Simulation summary

compound	symmetry	system	method	remark	result
potassium yttrium polyphosphate (KYP$_{4}$O$_{12}$)	P2$_{1}$	-	r2SCAN meta-GGA	signs depend on the cell's orientation	bare electronic contribution to r$_{43}$ -0.15 pm/V; bare electronic contribution to r$_{32}$ -0.15 pm/V; bare electronic contribution to r$_{22}$ 0.17 pm/V; bare electronic contribution to r$_{41}$ 0.06 pm/V; bare electronic contribution to r$_{12}$ -0.06 pm/V; bare electronic contribution to r$_{52}$ 0.06 pm/V
La2Zr2O5S2	I4/mmm	electrons	HSE06 + spin-orbit coupling	-	absolute Seebeck coefficient S(T = 600 K) at doping level N = 1e+18 cm⁻³ -535 μV/K; absolute Seebeck coefficient S(T = 600 K) at doping level N = 1e+19 cm⁻³ -337 μV/K; absolute Seebeck coefficient S(T = 600 K) at doping level N = 1e+20 cm⁻³ -142 μV/K; absolute Seebeck coefficient S(T = 600 K) at doping level N = 1e+21 cm⁻³ -56 μV/K
Bi$_{2}$Nb$_{3}$S$_{6}$	P6$_{3}$/mcm	-	r2SCAN meta-GGA	-	Drude plasma frequency 2.53 eV; r.m.s. Fermi speed 4.07 ×10⁵ m/s; ρλ 33.7 ×10⁻¹⁶ Ω m²; lowest Drude plasma frequency 2.43 eV; ħω_p (max) 2.58 eV; resistivity × MFP along the best axis 28.6 ×10⁻¹⁶ Ω m²
ScHfAu$_{2}$Ga$_{2}$(10$\bar{1}$0) surface	P$\bar{6}$m2	a half layer of Au termination above 2 Ga	r2SCAN meta-GGA	-	work function φ 4.38 eV
Mg$_{6}$In$_{12}$Ga	R$\bar{3}$	-	r2SCAN meta-GGA	-	⟨V$_{Bader}$⟩(Mg) 8.2 Å3; ⟨V$_{Bader}$⟩(In) 31.7 Å3; ⟨V$_{Bader}$⟩(Ga) 30.5 Å3
Ba$_{3}$Ge$_{4}$P$_{6}$	P2$_{1}$/m	-	HSE06 hybrid DFT	-	computed E$_{g}$ (direct) 1.12 eV; computed energy gap including spin-orbit interaction 1.12 eV
C8N8Ni2W	I4/mcm	-	HSE06 hybrid DFT	-	high-frequency relative permittivity 2.82; refractive index n 1.68; birefringence 0.073; sub-gap reflectivity R 0.064; electronic polarizability 33.6 Å³ per formula unit
lanthanum arsenate (LaAsO$_{4}$)	I4$_{1}$/a	N substitutional on O, under the most favorable growth conditions for the defect	r2SCAN with HSE06 band edges	-	formation energy ΔE$_{f}$ with the Fermi level at the center of the bandgap 3.07 eV